Simulation summary

We ran MACE-MPA-0 (machine-learned potential) on Sn₈AuAg [C222] and found that its ΔEf is -0.02 eV atom⁻¹.
When BiAu₉Sr₂ [R3̄m] is calculated with r²SCAN, the ΔEf is -0.38 eV atom⁻¹.
When InAuMg₂S₄ [I4̄2m] is calculated with PET-MAD-S 1.6 (machine-learned potential), the ΔEf is -1.03 eV atom⁻¹.
When Al₂TiZr [P4/mmm] is calculated with r²SCAN, the ΔEf is -0.43 eV atom⁻¹.
When theta-Al₂Cu is calculated with AM05, the ΔEf is -0.16 eV atom⁻¹. Experiment gives Al2Cu (I4/mcm) a formation enthalpy of -40.2 kJ/mol, or -0.139 eV/atom (θ).
We ran r²SCAN on AlZn₂AgTeS₃ [Pmn2₁] and found that its ΔEf is -0.82 eV atom⁻¹.
When BiSrLi [Pnma] is calculated with r²SCAN, the ΔEf is -1.01 eV atom⁻¹.
When Na₂Rb₂SiO₄ [Pbca] is calculated with r²SCAN, the ΔEf is -2.23 eV atom⁻¹.
When Ga₅ZnAg₂ [C2/m] is calculated with r²SCAN, the ΔEf is 0.09 eV atom⁻¹.
When Mn₂Tl₃I₈ [C2/m] is calculated with r2SCAN+U+rVV10, the ΔEf is -0.63 eV atom⁻¹.
When Al₂La₂Ca [Cmmm] is calculated with HSE06 (remark: doubtful: it includes the strain energy of another functional's geometry), the ΔEf is -0.33 eV atom⁻¹.
We ran HSE06+D3 on Bi15Po2O16Cl15 [Cm] and found that its ΔEf is -1.27 eV atom⁻¹.